DFT results

* NbMoTe4 (space group P-6m2): rVV10 volume of the unit cell 163.7 Å³, number of atoms in the cell 6
* MnPt6Cr (space group #123): PBEsol cell volume (8 atoms) 115.5 Å³
* C13H16N2O4 (space group P-1): r2SCAN+rVV10 unit cell volume (Z = 2) 623.0 Å³
* Sn3CdMg2O6 (space group #8): r2SCAN+D3(BJ) unit-cell volume (24 atoms) 412.9 Å³
* AuTlO (space group #67): PBEsol cell volume 266.5 Å³, number of atoms in the cell 12
* B2 RhAl (space group Pm-3m): PBE cell volume (Z = 1) 27.29 Å³
* MgCdSi2Se6 (space group C2): r²SCAN unit-cell volume 545.4 Å³, number of atoms in the cell 20, volume per atom 27.27 Å³
* Nb5VSn2 (space group P-4m2): AM05 unit-cell volume 142.2 Å³, number of formula units Z 1, volume per atom 17.78 Å³
* Sr2Mg4InGa2AlN8 (space group P2/m): r²SCAN cell volume V 473.8 Å³, number of atoms in the cell 36
* Sn2Si (space group #164): r²SCAN conventional cell volume 179.7 Å³, number of atoms in the cell 6
* InCo2La2 (space group #65): r²SCAN cell volume (Z = 2) 240.4 Å³
* SnCu2Te3 (space group #44): PBEsol volume of the unit cell 335.5 Å³, number of atoms in the cell 12
* In3B2AlSb6 (space group #21): r²SCAN unit cell volume 668.1 Å³, number of atoms in the cell 24, volume per atom 27.84 Å³
* TaFeO4 (space group #60): r2SCAN+U unit-cell volume 265.2 Å³, number of atoms in the cell 24
* ZnRhMg (space group #6): r²SCAN unit cell volume (Z = 2) 88.97 Å³
* SnAg2GeBr6 (space group #146): r²SCAN volume of the unit cell (hexagonal axes) 972.9 Å³, number of formula units Z 3